Simulation summary

PtAg$_6$CuAl$_8$ in Pmmm was studied in EAM (force field) (remark: doubtful: it relaxed to a cell whose proportions differ from the given one's by over 8%), where its cell volume V equals 260.0 Å³ and its number of atoms in the cell equals 16.

Within PET-OMat-S (machine-learned potential), Ge$_2$SiN$_4$ in I$\bar{4}$2d is found to have a cell volume V of 307.6 Å³, a number of formula units Z of 4 and a volume per atom of 10.99 Å³.

anatase hafnium oxide in I4$_1$/amd was studied in SCAN, where its cell volume V (Z = 4) equals 164.0 Å³.

Within optB86b-vdW, Bi$_2$Te in P$\bar{3}$m1 is found to have a cell volume V of 314.6 Å³ and a number of atoms in the cell of 9.

MnGeSi2N5 in P21/m was studied in r2SCAN meta-GGA, where its cell volume V equals 198.2 Å³, its number of formula units Z equals 2 and its volume per atom equals 11.01 Å³.

magnesium phosphide (Mg$_3$P$_2$) in C2/m was studied in mBEEF, where its cell volume V (30 atoms) equals 589.6 Å³.

Within r2SCAN+rVV10, Sn$_4$As$_3$ in R$\bar{3}$m is found to have a cell volume V (hexagonal axes, 21 atoms) of 524.6 Å³.

Within r2SCAN meta-GGA, NaMg$_2$Se$_2$Cl in Cmc2$_1$ is found to have a cell volume V (Z = 8) of 1278 Å³.

B1 indium phosphide was studied in r2SCAN-L, where its cell volume V (Z = 4) equals 167.4 Å³ and its volume per atom equals 20.93 Å³.

In$_3$GaSb$_4$ in Cm was studied in PET-OMAD-S (machine-learned potential), where its cell volume V equals 527.9 Å³ and its number of formula units Z equals 2.

antifluorite potassium selenide was studied in DFT (PBE), where its cell volume V (Z = 4) equals 460.9 Å³ and its volume per atom equals 38.41 Å³.

Within PET-OMAD-S (machine-learned potential), Hf$_2$Ti$_2$VN$_5$ in R$\bar{3}$m is found to have a cell volume V (hexagonal axes, Z = 3) of 298.7 Å³ and a volume per atom of 9.956 Å³.

Within r2SCAN+U, LiNd$_3$CuHf(SO$_4$)$_4$(TeO$_3$)$_4$ in P1 is found to have a cell volume V (Z = 1) of 575.0 Å³ and a volume per atom of 13.69 Å³.

Ba$_6$Ti$_5$S$_{15}$F in C222$_1$ was studied in r2SCAN meta-GGA, where its cell volume V (108 atoms) equals 2537 Å³.

NbRu$_2$Ni$_3$Al$_4$ in P4mm was studied in r2SCAN meta-GGA, where its cell volume V equals 129.8 Å³ and its number of formula units Z equals 1.

Within r2SCAN meta-GGA, Li$_2$PtIn in F$\bar{4}$3m is found to have a cell volume V of 253.3 Å³ and a number of formula units Z of 4.

vanadium disulfide (VS$_2$) in P4$_2$/mnm was studied in r2SCAN meta-GGA, where its cell volume V (6 atoms) equals 104.1 Å³.

Within MEAM (force field), FeCo$_3$ in Pmm2 is found to have a cell volume V of 45.10 Å³ and a number of formula units Z of 1.

NbW$_2$MoSe$_8$ in Pmm2 was studied in r2SCAN+D3(BJ), where its cell volume V (12 atoms) equals 249.9 Å³.

Nb4NiSi in P4/mcc was studied in r2SCAN meta-GGA, where its cell volume V (Z = 2) equals 191.3 Å³ and its volume per atom equals 15.94 Å³.

Within r2SCAN meta-GGA, trigonal Ti2SiCrC4 in P3m1 is found to have a cell volume V (16 atoms) of 191.1 Å³.

Within SevenNet-0 (machine-learned potential), CdZn$_9$ in Amm2 (remark: doubtful: it relaxed to a cell whose proportions differ from the given one's by over 8%) is found to have a cell volume V of 322.9 Å³ and a number of formula units Z of 2.

Within vdW-DF-cx, Pt$_2$B in P6$_3$/mmc is found to have a cell volume V of 76.02 Å³, a number of formula units Z of 2 and a volume per atom of 12.67 Å³.

gold(II) sulfate (AuSO$_4$) in I$\bar{4}$ was studied in HSE06 hybrid DFT, where its cell volume V (Z = 2) equals 168.9 Å³ and its volume per atom equals 14.08 Å³.